formula, space group, method, result
NiCu₂Al₃, "Cmmm, #65", r2SCAN, absorptive part of the interband relative permittivity at 0.5 eV 16; absorptive part of the interband relative permittivity at 0.75 eV 9.4; absorptive part of the interband relative permittivity at 1 eV 11; absorptive part of the interband relative permittivity at 1.25 eV 18; absorptive part of the interband relative permittivity at 1.5 eV 28; absorptive part of the interband relative permittivity at 2 eV 30
Fe₅Ni₂Pt, "I4/mmm, #139", r2SCAN, absorptive part of the interband relative permittivity at 3 eV 16; absorptive part of the interband relative permittivity at 5 eV 6.3
BaRh₂Bi₂, "P2₁/m, #11", r²SCAN+rVV10, absorptive part of the interband relative permittivity at 3 eV 6.7; absorptive part of the interband relative permittivity at 5 eV 8.4
YSc₂Rh, "Immm, #71", r2SCAN, absorptive part of the interband relative permittivity at 0.5 eV 44; absorptive part of the interband relative permittivity at 0.75 eV 38; absorptive part of the interband relative permittivity at 1 eV 26; absorptive part of the interband relative permittivity at 1.25 eV 23; absorptive part of the interband relative permittivity at 1.5 eV 20; absorptive part of the interband relative permittivity at 2 eV 15
Ta₃C₂, "R3̄c, #167", r2SCAN, absorptive part of the interband relative permittivity at 0.5 eV 24; absorptive part of the interband relative permittivity at 0.75 eV 19; absorptive part of the interband relative permittivity at 1 eV 25; absorptive part of the interband relative permittivity at 1.25 eV 31; absorptive part of the interband relative permittivity at 1.5 eV 29; absorptive part of the interband relative permittivity at 2 eV 22
Sc3PSe2, C2/m, r2SCAN, absorptive part of the interband relative permittivity at 0.5 eV 33; absorptive part of the interband relative permittivity at 0.75 eV 16; absorptive part of the interband relative permittivity at 1 eV 17; absorptive part of the interband relative permittivity at 1.25 eV 8.9; absorptive part of the interband relative permittivity at 1.5 eV 5.1; absorptive part of the interband relative permittivity at 2 eV 3.3
Ti₃Nb₂Mo₃, "Immm, #71", r2SCAN, absorptive part of the interband relative permittivity at 3 eV 17; absorptive part of the interband relative permittivity at 5 eV 14
Mg₂Bi, "P4/nmm, #129", r²SCAN+rVV10, absorptive part of the interband relative permittivity at 3 eV 16; absorptive part of the interband relative permittivity at 5 eV 4.5
Hf₄AuSiC₂, "P6̄m2, #187", r2SCAN, absorptive part of the interband relative permittivity at 0.5 eV 48; absorptive part of the interband relative permittivity at 0.75 eV 51; absorptive part of the interband relative permittivity at 1 eV 47; absorptive part of the interband relative permittivity at 1.25 eV 32; absorptive part of the interband relative permittivity at 1.5 eV 17; absorptive part of the interband relative permittivity at 2 eV 13
Mg₂Pd₅Sb, "Pbam, #55", r2SCAN, absorptive part of the interband relative permittivity at 3 eV 8.8; absorptive part of the interband relative permittivity at 5 eV 5.7
CaRu2GeN, Cmcm, r2SCAN, absorptive part of the interband relative permittivity at 0.5 eV 53; absorptive part of the interband relative permittivity at 0.75 eV 35; absorptive part of the interband relative permittivity at 1 eV 23; absorptive part of the interband relative permittivity at 1.25 eV 19; absorptive part of the interband relative permittivity at 1.5 eV 21; absorptive part of the interband relative permittivity at 2 eV 25
Zr3NiPd2Zn3, P-62m, r2SCAN, absorptive part of the interband relative permittivity at 3 eV 14; absorptive part of the interband relative permittivity at 5 eV 7.5
PdInBi, "F4̄3m, #216", r2SCAN, absorptive part of the interband relative permittivity at 3 eV 9.7; absorptive part of the interband relative permittivity at 5 eV 8.2
Zr5Fe4Zn, P4/mmm, r2SCAN, absorptive part of the interband relative permittivity at 0.5 eV 66; absorptive part of the interband relative permittivity at 0.75 eV 47; absorptive part of the interband relative permittivity at 1 eV 45; absorptive part of the interband relative permittivity at 1.25 eV 37; absorptive part of the interband relative permittivity at 1.5 eV 28; absorptive part of the interband relative permittivity at 2 eV 21
Ag₂GeSbTe₄, "P2/m, #10", r²SCAN+rVV10, absorptive part of the interband relative permittivity at 3 eV 21; absorptive part of the interband relative permittivity at 5 eV 2.2
W4Ni2C, Fd-3m, r2SCAN, absorptive part of the interband relative permittivity at 0.5 eV 55; absorptive part of the interband relative permittivity at 0.75 eV 46; absorptive part of the interband relative permittivity at 1 eV 41; absorptive part of the interband relative permittivity at 1.25 eV 34; absorptive part of the interband relative permittivity at 1.5 eV 32; absorptive part of the interband relative permittivity at 2 eV 28